First-principles data

ordered RuGe$_{0.25}$Sn$_{0.75}$ in No. 146 by LDA -> cell volume (hexagonal axes, 24 atoms) 381.0 Å³
CdGa4P4Se in R3m by PET-MAD-S 1.6 (machine-learned potential) -> cell volume (hexagonal axes) 648.8 Å³, number of formula units Z 3
Sn5C3Ge2 in Imm2 by LDA -> cell volume 383.9 Å³, number of formula units Z 2
VIr$_{3}$ in No. 59 by r2SCAN -> cell volume 110.4 Å³, number of atoms in the cell 8, volume per atom 13.80 Å³
In$_{2}$Ge$_{2}$Te$_{7}$ in No. 227 by PET-MAD-S 1.6 (machine-learned potential) -> cell volume 2799 Å³, number of atoms in the cell 88, volume per atom 31.81 Å³
Hf2AlC MAX phase in P63/mmc by r2SCAN -> cell volume (Z = 2) 132.3 Å³
LaScH$_{2}$I$_{4}$ in No. 12 by rVV10 -> cell volume 870.3 Å³, number of atoms in the cell 32
Au$_{2}$Pd$_{2}$SnSb in No. 160 by HSE06 -> cell volume (hexagonal axes) 376.1 Å³, number of formula units Z 3
Sc$_{2}$O$_{3}$ in No. 148 by r2SCAN+D3(BJ) -> cell volume (hexagonal axes) 365.1 Å³, number of formula units Z 6
K$_{2}$USb$_{2}$S$_{6}$ in No. 12 by r2SCAN+rVV10 -> cell volume (Z = 2) 618.6 Å³
RuSiP$_{3}$ in No. 2 by r2SCAN -> cell volume (10 atoms) 160.0 Å³, volume per atom 16.00 Å³
Sc$_{2}$InN$_{3}$ in No. 123 by r2SCAN -> cell volume (Z = 2) 141.9 Å³, volume per atom 11.82 Å³
Nb$_{2}$Pd$_{7}$ in No. 12 by PET-OMat-S (machine-learned potential) -> cell volume (18 atoms) 289.6 Å³, volume per atom 16.09 Å³
Sc$_{5}$P$_{4}$S in No. 139 by r2SCAN+rVV10 -> cell volume (Z = 2) 368.6 Å³, volume per atom 18.43 Å³
wurtz-stannite Ag$_{2}$CdSiS$_{4}$ by PBEsol+D3 -> cell volume (Z = 2) 336.3 Å³
SrPtSi$_{3}$ in No. 107 by PET-OMat-S (machine-learned potential) -> cell volume 188.3 Å³, number of atoms in the cell 10